compound & space group & case & observed & method & remark & result \\
\hline
MnNpBr6 & R-3 & - & - & r²SCAN+U+rVV10 & - & formation energy -1.46 eV/atom \\
TaVTe3 & C2/m & - & - & r²SCAN+rVV10 & - & mean Bader charge (Ta) 1.04 e; mean Bader charge (V) 0.95 e; mean Bader charge (Te) -0.66 e \\
CsCl-type LuPd & - & - & - & DFT-r2SCAN & - & permittivity at 633 nm (ε1) -9.0; permittivity at 633 nm (ε2) 5.1 \\
NaTiO(AsO4) & P21/c & evaluated at temperature T = 300 K & - & DFT-r2SCAN & - & median free path (heat carriers) 13 nm; median speed (heat carriers) 3.2 km/s; median lifetime (heat carriers) 3.3 ps \\
AuSb2O6 & P42/mnm & - & - & DFT-r2SCAN & - & sizes of spin moments (with spin-orbit coupling, Au) 0.44 μB \\
FeAuF6 & R-3 & - & - & DFT-PBEsol & - & lowest optical phonon at the zone centre (negative if imaginary) 70.61 cm⁻¹ \\
zircon-type ScVO4 & I41/amd & - & - & DFT-PBEsol & - & formation energy -2.98 eV/atom \\
NiCr2S4 & C2/m & - & - & DFT-r2SCAN & without LO-TO splitting & highest zone-center phonon 379 cm-1 \\
Ge3SeS2 & P21/m & (10-2) facet, terminated by Ge over GeS, from the bulk band edges & - & r²SCAN+rVV10 & - & surface electron affinity 3.94 eV \\
C10H7Br5O2 & Cc & - & - & r²SCAN+rVV10 & - & energy above hull 237 meV/atom; cohesive energy 4.57 eV/atom; density 2.80 g/cm³ \\
Ba2CaV2O8 & R-3m & (01-12) facet, terminated by O over Ba & - & DFT-r2SCAN & - & surface energy 0.68 J/m2 \\
Mg2IrAu & P4/mmm & - & - & DFT-r2SCAN & metallic, and in good metals electrons carry most of the heat & bulk over shear modulus 2.01; longitudinal sound speed 4.25 km/s; transverse sound speed 2.32 km/s; mean sound speed 2.59 km/s; Debye temperature 307 K; minimum lattice thermal conductivity 0.78 W/(m K) \\
Hf3N4 & R-3m & - & Hf3N4 (amorphous): static permittivity = 30 (film, grown by atomic layer deposition) & DFT-r2SCAN & - & static dielectric constant 62.1 \\
LiGeBO4 & I-4 & Mn_{Li} defect & - & DD-RSH-CAM & - & transition level above valence band (+4/+2) 0.03 eV; transition level below conduction band (+4/+2) 9.24 eV; transition level above valence band (+2/+1) 1.80 eV; transition level below conduction band (+2/+1) 7.46 eV; transition level above valence band (+1/-1) 7.10 eV; transition level below conduction band (+1/-1) 2.17 eV \\
Pd2AuSbSn & P3m1 & - & - & DFT-HSE06 & doubtful: it includes the strain energy of another functional's geometry & formation energy -0.43 eV/atom \\
Sc3TaFe8 & P3m1 & - & - & DFT-r2SCAN & - & plasma frequency 2.17 eV; rms Fermi velocity 2.96 ×10⁵ m/s; resistivity times mean free path 34.4 ×10⁻¹⁶ Ω m²; lowest plasma frequency 2.07 eV; highest plasma frequency 2.22 eV; resistivity times mean free path along best axis 33.0 ×10⁻¹⁶ Ω m² \\